revPBE gives Ni3Sn-type lanthanum trialuminide a cell volume V of 182.2 Å³ and a number of atoms in the cell of 8.
DFT (r2SCAN) gives monoclinic Na2TiO3 (No. 12) a cell volume V (24 atoms) of 261.4 Å³ and a volume per atom of 10.89 Å³.
DFT (PBE) gives SiGe5P8 (Pm) a cell volume V (14 atoms) of 325.9 Å³.
DFT (r2SCAN) predicts that VGe2 (P6222) has a cell volume V (Z = 3) of 129.7 Å³.
r2SCAN+U predicts that tetragonal Ba16Y7PdMo8O48 (No. 139) has a cell volume V of 2371 Å³, a number of formula units Z of 2 and a volume per atom of 14.82 Å³.
r2SCAN+rVV10 predicts that monoclinic BAsSe3 (No. 14) has a cell volume V (20 atoms) of 524.6 Å³ and a volume per atom of 26.23 Å³.
r2SCANh gives CuPdAsSe2 (P21/c) a cell volume V (20 atoms) of 437.2 Å³.
BEEF-vdW gives V7Ni (I4/mmm) a cell volume V (16 atoms) of 209.5 Å³ and a volume per atom of 13.10 Å³.